Calculated properties

C₁₄H₂₈N₂O₈ [P1̄, #2]
functional: r²SCAN+rVV10
distance to the next valence band: 0.02 eV

Ag₂PbMnBr₈ [P2/m, #10]
functional: r²SCAN+U+rVV10
volume: 28.5 Å³ per atom

SrLaZn₁₀ [Pmmm, #47]
functional: r²SCAN
remark: metallic, and in good metals electrons carry most of the heat
bulk over shear modulus: 1.80
longitudinal sound speed: 4.32 km/s
transverse sound speed: 2.44 km/s
mean sound speed: 2.71 km/s
Debye temperature: 308 K
minimum lattice thermal conductivity: 0.74 W/(m K)

HgSb₄S₈ [C2/c, #15]
functional: r²SCAN+rVV10
mean Bader basin volume (Hg): 25.5 Å³
mean Bader basin volume (Sb): 21.3 Å³
mean Bader basin volume (S): 25.3 Å³

BaPd₈As₄ [I4/m, #87]
functional: r²SCAN
elastic constant (C16): 1.1 GPa

TmAsSe [Pnma, #62]
functional: r²SCAN
mean Bader charge (Tm): 1.83 e
mean Bader charge (As): -0.57 e
mean Bader charge (Se): -1.26 e

h-boron nitride [P6₃/mmc, #194], H–vacancy complex (Hᵢ–Vac_N)
functional: HSE06
transition level above valence band (+2/0): 1.35 eV
transition level below conduction band (+2/0): 4.20 eV
transition level above valence band (0/-1): 4.92 eV
transition level below conduction band (0/-1): 0.63 eV

monolayer SnS/Ta(110)
functional: r²SCAN+rVV10
remark: the sheet didn't stay whole
unrelaxed work of separation: 5.104 J/m²
work function of the contact: 4.967 eV
change of vacuum level on adding the sheet: -0.487 eV